{"compound": "AuMg₄Pd₂Rh", "space_group": "R3̄m", "method": "r2SCAN meta-GGA", "ratio of absorption cross-section to particle volume for a small sphere suspended in water at wavelengths of 400 to 700 nm [μm²/μm³]": 25, "ratio of absorption cross-section to particle volume for a small sphere suspended in water at wavelengths of 700 to 1350 nm [μm²/μm³]": 4.3}
{"compound": "Ta₄W₅", "space_group": "P3̄m1", "method": "r2SCAN meta-GGA", "ratio of absorption cross-section to particle volume for a small sphere suspended in water at wavelengths of 400 to 700 nm [μm²/μm³]": 12, "ratio of absorption cross-section to particle volume for a small sphere suspended in water at wavelengths of 700 to 1350 nm [μm²/μm³]": 5.0}
{"compound": "CaPZr", "space_group": "P4/nmm", "method": "r2SCAN meta-GGA", "ratio of absorption cross-section to particle volume for a small sphere suspended in water at wavelengths of 400 to 700 nm [μm²/μm³]": 13, "ratio of absorption cross-section to particle volume for a small sphere suspended in water at wavelengths of 700 to 1350 nm [μm²/μm³]": 6.2}
{"compound": "HfNiAuAl", "space_group": "P-3m1", "method": "r2SCAN meta-GGA", "ratio of absorption cross-section to particle volume for a small sphere suspended in water at wavelengths of 400 to 700 nm [μm²/μm³]": 12, "ratio of absorption cross-section to particle volume for a small sphere suspended in water at wavelengths of 700 to 1350 nm [μm²/μm³]": 6.2}
{"compound": "Pd8Pt2Ge", "space_group": "C2/m", "method": "r2SCAN meta-GGA", "ratio of absorption cross-section to particle volume for a small sphere suspended in water at wavelengths of 400 to 700 nm [μm²/μm³]": 15, "ratio of absorption cross-section to particle volume for a small sphere suspended in water at wavelengths of 700 to 1350 nm [μm²/μm³]": 2.8}
{"compound": "Cu2AgAu3", "space_group": "P4/mmm", "method": "r2SCAN meta-GGA", "ratio of absorption cross-section to particle volume for a small sphere suspended in water at wavelengths of 400 to 700 nm [μm²/μm³]": 31, "ratio of absorption cross-section to particle volume for a small sphere suspended in water at wavelengths of 700 to 1350 nm [μm²/μm³]": 1.1}
{"compound": "Th4GeAsTe2", "space_group": "P2/m", "method": "r2SCAN+rVV10", "ratio of absorption cross-section to particle volume for a small sphere suspended in water at wavelengths of 400 to 700 nm [μm²/μm³]": 15, "ratio of absorption cross-section to particle volume for a small sphere suspended in water at wavelengths of 700 to 1350 nm [μm²/μm³]": 14}
{"compound": "Rh₃S₄", "space_group": "Fd3̄m", "method": "r2SCAN meta-GGA", "ratio of absorption cross-section to particle volume for a small sphere suspended in water at wavelengths of 400 to 700 nm [μm²/μm³]": 15, "ratio of absorption cross-section to particle volume for a small sphere suspended in water at wavelengths of 700 to 1350 nm [μm²/μm³]": 10}